Crystal	Space group	Method	Remark	Result
Au2 Fe3	I4/mmm, no. 139	r2SCAN meta-GGA	-	optical reflectivity R at 450 nm 55 %; optical reflectivity R at 550 nm 57 %; optical reflectivity R at 633 nm 63 %; optical reflectivity R at 650 nm 65 %
O8 Se2 Tl1 Y1	P3̄m1, no. 164	r2SCAN shifted to the HSE06 gap	-	photon energy at which the direct absorption coefficient reaches 1 μm⁻¹ 6.16 eV; calculated excess of the optical onset over the energy gap 0.49 eV; photon energy at which the direct absorption coefficient reaches 10 μm⁻¹ 6.33 eV; linear absorption coefficient (direct transitions, 589 nm) 0.00 per μm; maximum theoretical PV efficiency for a 0.5-micrometer-thick absorber (direct absorption only) 0.0 %
F-43m BeTe(110) on Fd-3m Ge(110), fit 2	-	r2SCAN+rVV10	this method missed its lab check	valence band offset of BeTe with respect to Ge -0.87 eV; conduction band offset of BeTe with respect to Ge 0.80 eV
N1 O2 Sc1 Zn2	Cmc2₁, no. 36	r2SCAN meta-GGA	-	lowest zone-centre optic mode frequency (negative when imaginary) 121.3 cm^-1